Simulation summary

compound, symmetry, functional, calculated band gap [eV]
Ba3Sr6In2As6Te3, Aem2, r2SCAN+rVV10, 1.17